First-principles data

According to DFT (PBEsol), Zr8Sn4CN3 (P-3m1) has a shear elastic modulus of 79 GPa and an E of 201 GPa.
According to r2SCAN+U, MnTiO3 (R3c) has a shear elastic modulus of 76 GPa and an E of 198 GPa.
According to r2SCAN+rVV10, InAlTe3 (Cm) has a shear elastic modulus of 16 GPa and an E of 39 GPa.
At the r2SCAN meta-GGA level, RbBa2ReN4 (P21) shows a shear elastic modulus of 18.6 GPa, an E of 49.7 GPa, a transverse contraction ratio of 0.34, a ρ of 6.05 g/cm³, a B of 50.3 GPa and a universal anisotropy of 1.3.